Computed values

Compound & Space group & Functional & Remark & Threshold energy for direct absorption of 1 per micrometer [eV] & Computed absorption threshold measured from the band-gap energy [eV] & Threshold energy for direct absorption of 10 per micrometer [eV] & Direct absorption coefficient at 589 nm [per μm] & Ideal PCE at 0.5 μm absorber thickness (direct transitions only) [%] \\
\hline
C$_7$H$_9$LiO$_9$S & P$\bar{1}$ & r²SCAN+rVV10 shifted to the HSE06 gap & - & 4.08 & 0.07 & 4.32 & 0.00 & 0.0 \\
C$_4$H$_{14}$MgN$_2$O$_{10}$P$_2$ & P2$_1$ & r²SCAN+rVV10 shifted to the HSE06 gap & - & 5.78 & 0.07 & 6.54 & 0.00 & 0.0 \\
Cd$_2$Cl$_2$F$_5$Rb$_3$ & I4/mmm & r²SCAN shifted to the HSE06 gap & - & 5.84 & 0.59 & 6.95 & 0.00 & 0.0 \\
BiRb$_3$Sc$_2$Se$_6$ & C2/m & r²SCAN+rVV10 shifted to the HSE06 gap & - & 3.20 & 0.34 & 3.24 & 0.00 & 2.5 \\
C$_{16}$H$_{16}$N$_2$O$_4$Se & C2/c & r²SCAN+rVV10 shifted to the HSE06 gap & - & 3.29 & 0.53 & 3.32 & 0.00 & 2.8 \\
Cl$_6$FeSnTl$_2$ & P$\bar{1}$ & r²SCAN+U+rVV10 shifted to the HSE06 gap & - & 3.50 & 0.10 & 3.68 & 0.00 & 1.2 \\
Ba3CaGe2O6 & P-3m1 & r²SCAN shifted to the HSE06 gap & - & 3.11 & 0.12 & 3.34 & 0.00 & 3.2 \\
Cl$_7$CsTl$_2$Zn$_2$ & R32 & r²SCAN+rVV10 shifted to the HSE06 gap & - & 4.93 & 0.19 & 4.97 & 0.00 & 0.0 \\
AsCs$_2$LiS$_4$ & Fddd & r²SCAN+rVV10 shifted to the HSE06 gap & - & 3.60 & 0.32 & 3.95 & 0.00 & 1.0 \\
C$_6$H$_8$Ag$_5$N$_3$O$_{11}$S$_2$ & C2/m & r²SCAN+rVV10 shifted to the HSE06 gap & - & 3.42 & 0.06 & 4.43 & 0.00 & 1.5 \\
Br$_4$CaYb & C2/m & r²SCAN+rVV10 shifted to the HSE06 gap & - & 3.32 & 0.03 & 3.55 & 0.00 & 2.1 \\
Rb3I2Br & P-3m1 & r²SCAN shifted to the HSE06 gap+SOC & - & 4.67 & 0.10 & 5.71 & 0.00 & 0.0 \\
FMoNa$_3$O$_4$ & Pnma & r²SCAN shifted to the HSE06 gap & - & 6.23 & 0.02 & 6.25 & 0.00 & 0.0 \\
C$_8$H$_8$N$_2$O$_4$S$_2$ & P$\bar{1}$ & r²SCAN+rVV10 shifted to the HSE06 gap & - & 5.25 & 0.06 & 5.32 & 0.00 & 0.0 \\
C$_{12}$H$_9$BrClN$_3$O$_3$ & Cc & r²SCAN+rVV10 shifted to the HSE06 gap & - & 3.36 & 0.01 & 3.40 & 0.00 & 1.9 \\
Br$_8$Ca$_3$V & R$\bar{3}$m & r²SCAN+U+rVV10 shifted to the HSE06 gap & - & 5.07 & 0.90 & 6.08 & 0.00 & 0.0 \\
C$_6$H$_9$BrN$_4$O & P$\bar{1}$ & r²SCAN+rVV10 shifted to the HSE06 gap & - & 4.39 & 0.03 & 5.23 & 0.00 & 0.0 \\
C$_{26}$H$_{20}$N$_4$O$_{18}$Tb$_2$ & P$\bar{1}$ & r²SCAN+rVV10 shifted to the HSE06 gap & 4f levels left out & 4.44 & 0.03 & 4.50 & 0.00 & 0.0 \\
C$_{12}$H$_{10}$N$_4$O$_2$ & P2$_1$/c & r²SCAN+rVV10 shifted to the HSE06 gap & - & 3.96 & 0.16 & 4.08 & 0.00 & 0.0 \\
CuF$_6$K$_3$ & P2$_1$/c & r²SCAN shifted to the HSE06 gap & - & 4.38 & 0.01 & 4.42 & 0.00 & 0.0 \\
Ta2O5 & C2/m & r²SCAN+rVV10 shifted to the HSE06 gap & - & 4.74 & 0.92 & 4.82 & 0.00 & 0.0 \\
C$_{12}$H$_{12}$N$_2$S$_2$ & P2$_1$/c & r²SCAN+rVV10 shifted to the HSE06 gap & - & 3.86 & 0.19 & 3.89 & 0.00 & 0.1 \\
Br$_8$Cs$_3$Mg$_2$Rb & P$\bar{3}$m1 & r²SCAN+rVV10 shifted to the HSE06 gap & - & 5.42 & 0.07 & 6.56 & 0.00 & 0.0 \\
FMoO & C2/m & r²SCAN+U+rVV10 shifted to the HSE06 gap & - & 2.95 & 0.19 & 3.34 & 0.00 & 4.9 \\
C$_{16}$H$_{24}$MgN$_2$O$_8$ & P$\bar{1}$ & r²SCAN+rVV10 shifted to the HSE06 gap & - & 4.80 & 0.08 & 5.03 & 0.00 & 0.0 \\
KSe$_3$YZn & Cmcm & r²SCAN+rVV10 shifted to the HSE06 gap & - & 3.21 & 0.20 & 3.69 & 0.00 & 2.6 \\
SrBi2TiO6 & R3 & r²SCAN shifted to the HSE06 gap & - & 4.08 & 0.11 & 4.09 & 0.00 & 0.0 \\
GaHfSbO6 & P42nm & r²SCAN shifted to the HSE06 gap & - & 4.97 & 0.65 & 5.76 & 0.00 & 0.0 \\
Rb$_{5}$KBr$_{6}$ & No. 12 & r²SCAN+rVV10 shifted to the HSE06 gap & - & 5.56 & 0.01 & 6.33 & 0.00 & 0.0 \\
C15H18N2O & P1 & r²SCAN+rVV10 shifted to the HSE06 gap & - & 4.92 & 0.34 & 5.41 & 0.00 & 0.0 \\
AtO$_2$RaSb & Cmcm & r²SCAN+rVV10 shifted to the HSE06 gap & - & 3.73 & 0.43 & 4.70 & 0.00 & 0.7 \\
BaO$_9$Sn$_3$Sr$_2$ & C2 & r²SCAN shifted to the HSE06 gap & - & 3.66 & 0.49 & 4.57 & 0.00 & 0.7 \\